Computed values

Formula & Symmetry & Method & Electronic DOS at the Fermi energy [per eV per atom] \\
\hline
La2NTe & P4/nmm & r²SCAN+rVV10 & 0.45 \\
SrNi4Si4 & P42/nmc & r²SCAN & 0.36 \\
TiRuAl & Cmcm & r²SCAN & 0.58 \\
ZrNiRuGa & F-43m & r²SCAN & 0.57 \\
Zr6MoIn5 & P2/m & r²SCAN & 0.70 \\
Ti3Fe2 & P4/mmm & r²SCAN & 0.51 \\
ZrRuGa & P-62m & r²SCAN & 0.27 \\
Ca11Re4O24 & I41 & r²SCAN & 0.12 \\